Ba3Sr2Ti5O15 (C2/m, no. 12) | AM05 | lattice constant a 16.726 Å | lattice constant b 5.580 Å | lattice constant c 6.834 Å | cell angle β 105.80 degrees